Simulation summary

Cd₄ZnSe₅ (space group I-4m2) | DFT (PBEsol) | unit cell volume 539.8 Å³ | number of formula units Z 2 | volume per atom 26.99 Å³
KAg7Ta4Nb4O24 (space group I4mm) | HSE06 hybrid DFT | unit cell volume 999.2 Å³ | number of atoms in the cell 80
Y₃Ni₂AgAl₃ (space group P-62m) | DFT (PBEsol) | unit cell volume (Z = 1) 167.9 Å³
Mn(HCO3)2 (space group P21/c) | r2SCAN+U+rVV10 | unit cell volume (22 atoms) 205.7 Å³
S12A7 (space group P1) | PBE0 | unit cell volume 939.9 Å³ | number of atoms in the cell 59
AgIn₂AsS₂ (space group I-4m2) | r2SCAN meta-GGA | unit cell volume (12 atoms) 310.9 Å³
strontium thioindate (space group I422) | r2SCAN meta-GGA | unit cell volume 368.1 Å³ | number of atoms in the cell 14 | volume per atom 26.29 Å³
Nd2CoPtO6 (space group P21/c) | r2SCAN+U | unit cell volume 246.0 Å³ | number of atoms in the cell 20
Ta₂ZrSi₂C₅ (space group P3m1) | OFR2 | unit cell volume 130.3 Å³ | number of atoms in the cell 10
Mg₂Ti₂C (space group R-3m) | r2SCAN meta-GGA | unit cell volume (hexagonal axes, 15 atoms) 250.2 Å³
zinc tin nitride (space group P-6m2) | rVV10 | unit cell volume (4 atoms) 63.21 Å³
RuPtAl₂ (space group Fmm2) | DFT (PBEsol) | unit cell volume 866.7 Å³ | number of atoms in the cell 64